Computed values

crystal; symmetry; system; functional; remark; formation energy with Fermi level in mid gap [eV]
Mg3TeO6; R3; Li at the Mg position, 3a site at x = 0, y = 0, z = 0.49, growth conditions giving the lowest defect formation energy; r²SCAN with HSE06 band edges; further charges may be stable; 0.83
cubic BP; -; N at the P position, at the defect's most favorable μ limit; r²SCAN with HSE06 band edges; -; 3.09
Ca5P8; C2/m; Si on P's site, site 4i at 0.45 0 0.34, in the growth that favours it most; r²SCAN with HSE06 band edges; further charges may be stable; -0.07
AgZn2GaSe4 (silver zinc gallium selenide); I-42m; H interstitial defect, at the defect's most favorable μ limit; r²SCAN with HSE06 band edges; -; 1.58